## Sr<sub>3</sub>YMg<sub>4</sub> (space group P4/mmm, no. 123)
r²SCAN results
elastic constant C<sub>11</sub>: 34.3 GPa
elastic constant C<sub>12</sub>: 20.3 GPa
elastic constant C<sub>13</sub>: 19.6 GPa
elastic constant C<sub>33</sub>: 33.5 GPa
elastic constant C<sub>44</sub>: 24.0 GPa
elastic constant C<sub>66</sub>: 26.4 GPa

## monoclinic distrontium silicate
r²SCAN results
elastic constant C<sub>11</sub>: 147 GPa
elastic constant C<sub>12</sub>: 51.7 GPa
elastic constant C<sub>13</sub>: 57.7 GPa
elastic constant C<sub>22</sub>: 198 GPa
elastic constant C<sub>23</sub>: 54.8 GPa
elastic constant C<sub>33</sub>: 159 GPa

## MnFe<sub>6</sub>Ga<sub>6</sub> (space group Immm, no. 71)
r²SCAN results
elastic constant C<sub>44</sub>: 44.3 GPa
elastic constant C<sub>55</sub>: 80.3 GPa
elastic constant C<sub>66</sub>: 45.5 GPa

## C7H5NO5Pb (space group P21/c)
r2SCAN+rVV10 results
elastic constant C<sub>44</sub>: 4.7 GPa
elastic constant C<sub>55</sub>: 3.6 GPa
elastic constant C<sub>66</sub>: 18.3 GPa
elastic constant C<sub>15</sub>: 6.3 GPa
elastic constant C<sub>25</sub>: 2.2 GPa
elastic constant C<sub>35</sub>: 0.5 GPa

## Ba<sub>2</sub>GaSnN (space group P2<sub>1</sub>/m, no. 11)
r2SCAN+rVV10 results
elastic constant C<sub>46</sub>: -0.5 GPa

## La2RuIr3Ga4 (space group P-4m2)
r²SCAN results
elastic constant C<sub>11</sub>: 195 GPa
elastic constant C<sub>12</sub>: 90.9 GPa
elastic constant C<sub>13</sub>: 120 GPa
elastic constant C<sub>33</sub>: 189 GPa
elastic constant C<sub>44</sub>: 27.3 GPa
elastic constant C<sub>66</sub>: 32.6 GPa

## La6Bi5Se (space group C2/m)
r2SCAN+rVV10 results
elastic constant C<sub>44</sub>: 47.4 GPa
elastic constant C<sub>55</sub>: 47.5 GPa
elastic constant C<sub>66</sub>: 33.5 GPa
elastic constant C<sub>15</sub>: -19.3 GPa
elastic constant C<sub>25</sub>: 19.4 GPa
elastic constant C<sub>35</sub>: 0.2 GPa

## La<sub>3</sub>S<sub>4</sub> (space group I-43d, no. 220)
r²SCAN results
elastic constant C<sub>11</sub>: 110 GPa
elastic constant C<sub>12</sub>: 63.1 GPa
elastic constant C<sub>44</sub>: 28.5 GPa

## Sc3Ni4Zn2 (space group C2/m)
r²SCAN results
elastic constant C<sub>46</sub>: 13.1 GPa

## InVF<sub>4</sub> (space group C2/c, no. 15)
r2SCAN+U results
elastic constant C<sub>46</sub>: -4.9 GPa

## Pr2Ga (space group Pnma)
r²SCAN results
elastic constant C<sub>44</sub>: 19.7 GPa
elastic constant C<sub>55</sub>: 16.5 GPa
elastic constant C<sub>66</sub>: 20.3 GPa

## MgTi<sub>2</sub>NiPt<sub>2</sub>Zn<sub>2</sub> (space group P-4m2, no. 115)
r²SCAN results
elastic constant C<sub>11</sub>: 270 GPa
elastic constant C<sub>12</sub>: 60.8 GPa
elastic constant C<sub>13</sub>: 147 GPa
elastic constant C<sub>33</sub>: 168 GPa
elastic constant C<sub>44</sub>: 108 GPa
elastic constant C<sub>66</sub>: 17.0 GPa

## LaNiAgSn<sub>2</sub> (space group P4/nmm, no. 129)
r²SCAN results
elastic constant C<sub>11</sub>: 148 GPa
elastic constant C<sub>12</sub>: 43.5 GPa
elastic constant C<sub>13</sub>: 73.1 GPa
elastic constant C<sub>33</sub>: 124 GPa
elastic constant C<sub>44</sub>: 43.0 GPa
elastic constant C<sub>66</sub>: 37.4 GPa

## Sc<sub>6</sub>MnGa<sub>5</sub> (space group Immm, no. 71)
r²SCAN results
elastic constant C<sub>44</sub>: 63.2 GPa
elastic constant C<sub>55</sub>: 12.4 GPa
elastic constant C<sub>66</sub>: 73.4 GPa

## tungsten(IV) chloride (space group P-1, no. 2)
r2SCAN+U+rVV10 results
elastic constant C<sub>44</sub>: 8.8 GPa
elastic constant C<sub>55</sub>: 7.5 GPa
elastic constant C<sub>66</sub>: 15.7 GPa
elastic constant C<sub>14</sub>: -1.6 GPa
elastic constant C<sub>15</sub>: 0.0 GPa
elastic constant C<sub>16</sub>: 5.3 GPa

## CaMn<sub>3</sub>O(PO<sub>4</sub>)<sub>3</sub> (space group P2<sub>1</sub>/m, no. 11)
r2SCAN+U results
elastic constant C<sub>44</sub>: 46.0 GPa
elastic constant C<sub>55</sub>: 36.7 GPa
elastic constant C<sub>66</sub>: 55.1 GPa
elastic constant C<sub>15</sub>: -3.5 GPa
elastic constant C<sub>25</sub>: 0.0 GPa
elastic constant C<sub>35</sub>: 15.4 GPa